Simulation summary

| compound | symmetry | system | functional | result |
|---|---|---|---|---|
| CeNF | R-3m | +5.4% shear strain between [1-100] and [0001] | revM06 | theoretical direct band gap 4.359 eV |
| H6 Ir1 La1 | No. 166 | +2.4% biaxial strain in the (11-20) plane | HSE06 | theoretical direct band gap 3.979 eV |
| O2 Se2 Sr2 Zr1 | No. 139 | on the lattice of Sr2ZrO2S2 | HSE06 | theoretical direct band gap 2.689 eV; median optical transition energy 7.421 eV |
| Ca1 O1 S1 | No. 44 | - | GW (G0W0 from r2SCAN) | theoretical direct band gap 4.133 eV |
| Na1 S1 Se2 Tl1 | No. 8 | - | rSCAN | theoretical direct band gap 1.123 eV |
| Cd2InSbO6 | R3 | +2.25% uniaxial strain along [0001] | r²SCAN | theoretical direct band gap 1.293 eV |
| K2 Mg2 P1 Sb1 | No. 99 | - | r²SCAN | theoretical direct band gap 1.682 eV |
| Ge2SeTe | - | sheet | HSE06 | theoretical direct band gap 1.017 eV; directionally averaged hole effective mass (harmonic mean) 0.108 m_e |
| zinc hexafluorozirconate | No. 148 | - | ωB97X | theoretical direct band gap 14.20 eV |
| Al3 In1 P2 Sb2 | No. 8 | - | vdW-DF3-opt2 | theoretical direct band gap 0.681 eV |
| C₁₀H₅Cl₂NO₂ | No. 2 | - | GW (G0W0 from r2SCAN) | theoretical direct band gap 5.191 eV |
| Al8 As4 Ga1 In1 P6 | No. 6 | -1.5% biaxial strain in the (001) plane | HSE06 | theoretical direct band gap 1.927 eV; strain energy 6.033 meV per atom; average in-plane stress (σ_xx + σ_yy)/2 (tensile > 0) -2.924 GPa |